Computed values

mBEEF run on AgGaSnS4 (space group I-4, #82) finished: hole effective mass (harmonic mean over directions) = 1.999 m_e
DFT (PBEsol) run on Sr5SeS3Te (space group Cm, #8) finished: hole effective mass (harmonic mean over directions) = 0.494 m_e, highest Gamma-point phonon wavenumber of the calculated cell = 226.8 cm^-1, mixing energy relative to Sr5Se4Te and Sr5S4Te in the I4/m structure = 3.163 meV atom⁻¹
r²SCAN+D3(BJ) run on C3H6N8 (space group P-1), at 0.5 GPa (remark: doubtful) finished: hole effective mass (harmonic mean over directions) = 2.615 m_e
DFT (r2SCAN) run on GaB4N3P2 (space group Imm2) finished: hole effective mass (harmonic mean over directions) = 0.410 m_e
GLLB-SC run on CaPb2Te3 (space group Immm, #71), in the CaSn2Te3 lattice finished: hole effective mass (harmonic mean over directions) = 0.183 m_e
r²SCAN+D3(BJ) run on As2OSe2 (space group C2/m, #12) (remark: doubtful) finished: hole effective mass (harmonic mean over directions) = 0.629 m_e
rVV10 run on Ag2HfCl6 (space group P-31m, #162) (remark: doubtful) finished: hole effective mass (harmonic mean over directions) = 1.750 m_e
DFT (r2SCAN) run on YGaN2 (space group C2/m, #12) finished: hole effective mass (harmonic mean over directions) = 0.589 m_e
rev-vdW-DF2 run on LiBaSb (space group P-6m2, #187) finished: hole effective mass (harmonic mean over directions) = 0.151 m_e, shear modulus (VRH average) = 21.41 GPa, isotropic Young's modulus in the Voigt–Reuss–Hill (VRH) scheme = 52.01 GPa, elastic stiffness c11 = 65.47 GPa, elastic stiffness c12 = 16.66 GPa
r²SCAN+D3(BJ)-ATM run on Ba3Be3AsP2H3 (space group R3) finished: hole effective mass (harmonic mean over directions) = 1.928 m_e, highest Gamma-point phonon wavenumber of the calculated cell = 1530 cm^-1
DFT (LDA) run on C4H5N3Se (space group P-1, #2) finished: hole effective mass (harmonic mean over directions) = 4.041 m_e
AM05 run on RbKNb2O6 (space group R3m) (remark: doubtful) finished: hole effective mass (harmonic mean over directions) = 1.721 m_e
DFT (PBEsol) run on LaAs2O4Br (space group P4/mmm, #123) finished: hole effective mass (harmonic mean over directions) = 0.976 m_e
mBJ run on Pb2CaB6O12 (space group R-3) finished: hole effective mass (harmonic mean over directions) = 1.984 m_e, median energy of optical transitions = 10.73 eV
r²SCAN+D3(BJ) run on C5H9NO6S (space group P-1, #2), +3% uniaxial strain parallel to [001] (remark: doubtful) finished: hole effective mass (harmonic mean over directions) = 4.692 m_e
DFT (PBEsol) run on Zn2SnSe3S (space group Cm, #8) finished: hole effective mass (harmonic mean over directions) = 0.281 m_e, shear modulus (VRH average) = 21.80 GPa, isotropic Young's modulus in the Voigt–Reuss–Hill (VRH) scheme = 54.55 GPa, highest Gamma-point phonon wavenumber of the calculated cell = 317.6 cm^-1, mixing energy relative to Zn2SnSe4 and Zn2SnS4 in the I-42m structure = 2.482 meV atom⁻¹, Poisson's ratio (Voigt–Reuss–Hill average) = 0.251